Formula & Symmetry & Theory & E$_{form}$ [eV atom⁻¹] \\
\hline
monoclinic Sr$_{6}$TiIr$_{2}$O$_{12}$ & C2/m, no. 12 & DFT (r2SCAN) & -2.58 \\
tetragonal Tl$_{9}$SmTe$_{6}$ & I4/m, no. 87 & r²SCAN+rVV10 & -0.58 \\
tetragonal MnPd$_{14}$Ag & P4/mmm, no. 123 & DFT (r2SCAN) & -0.10 \\
trigonal In$_{2}$BN$_{2}$As & P3m1, no. 156 & DFT (r2SCAN) & 0.10 \\
monoclinic Zn$_{2}$AlIn$_{2}$MnS$_{8}$ & C2/m, no. 12 & PET-OMat-S (machine-learned potential) & -0.70 \\
kesterite Cu$_{2}$MnGeS$_{4}$ & - & PET-OMat-S (machine-learned potential) & -0.42 \\
orthorhombic LiCoMnO$_{4}$ & Imma, no. 74 & r²SCAN+U & -1.82 \\
hexagonal CaNi$_{4}$Ga$_{6}$ & P$\bar{6}$m2, no. 187 & DFT (r2SCAN) & -0.40 \\